Calculations on TiCo (No. 221) with AM05 (remark: not the ground state; doubtful) yield a M_tot of 0.32 μB per formula unit. Calculations on PdCrGe (No. 189) with r2SCAN meta-GGA yield a total spin moment per formula unit of 0.00 μB. Calculations on Pt2LuSi (No. 194) with DFT (PBEsol) yield a total spin moment of 0.00 μB per formula unit. With HISS, we obtain for CuCo5 (No. 187) (remark: doubtful: the run may have ended in a false, metastable or unconverged electronic or spin state; another spin order may be lower) a magnetic moment per formula unit of 9.00 μB. Calculations on SbVO4 (No. 65) with r2SCAN meta-GGA (remark: other calculations of this phase find no net moment) yield a M_tot per f.u. of 1.94 μB. With r2SCAN meta-GGA, we obtain for Al3Sr3Ge2SbO14 (No. 150) a total spin moment of 0.00 μB/formula unit. With r2SCAN meta-GGA, we obtain for Nb3Sc6C8 (No. 1) (remark: the magnetic order is undecided) a total magnetic moment of 0.94 μB/formula unit. Calculations on NaHf2Be3 (R-3m) with r2SCAN meta-GGA yield a M_tot per f.u. of 0.00 μB. With r²SCAN+rVV10, we obtain for CoZnS2 (No. 115) a magnetic moment per formula unit of 0.00 μB. With DFT (PBEsol), we obtain for Pd2TiTe2 (P-3m1) a total spin moment per formula unit of 0.00 μB. Calculations on SnCrLiO4 (No. 74) with HSE06 hybrid DFT yield a magnetic moment per formula unit of 0.00 μB. With r²SCAN+rVV10, we obtain for CeRb3P2S8 (No. 4) a magnetic moment of 1.00 μB per formula unit. Calculations on CoFeMn (No. 107) with DFT (PBE) yield a magnetic moment of 6.17 μB/formula unit. With r²SCAN+rVV10, we obtain for NpMgKCl6 (No. 163) a magnetic moment per formula unit of 4.00 μB. Calculations on CoBa3O5 (No. 140) with r²SCAN+U yield a total spin moment of 0.00 μB per formula unit. Calculations on ZnGdCsTe3 (No. 63) with DFT (PBE) yield a net magnetic moment of 0.00 μB per formula unit. Calculations on InAsSe3 (R3m) with r²SCAN+rVV10 yield a magnetic moment of 0.00 μB per formula unit. With DFT (PBEsol), we obtain for SrCoNi3O8 (R-3m) (remark: another spin order may be lower) a magnetic moment of 0.89 μB/formula unit. Calculations on Pt2LuSi2 (No. 139) with r2SCAN meta-GGA yield a M_tot of 0.00 μB per formula unit. With r2SCAN meta-GGA, we obtain for BaRh (Cmcm) a M_tot of 0.00 μB per formula unit. Calculations on MoZr15O32 (No. 1) with r2SCAN meta-GGA (remark: the magnetic order is undecided) yield a magnetic moment of 2.00 μB per formula unit. Calculations on K2Ca2CuO8C2 (No. 64) with r2SCAN meta-GGA yield a magnetic moment of 0.00 μB per formula unit. With r2SCAN meta-GGA, we obtain for CrFeCa6N6 (No. 174) (remark: the magnetic order is undecided) a net moment per formula unit of 0.00 μB. Calculations on trigonal V2ErK3O8 with r²SCAN+SOC (remark: other calculations of this phase find no net moment) yield a net magnetic moment of 2.95 μB/formula unit.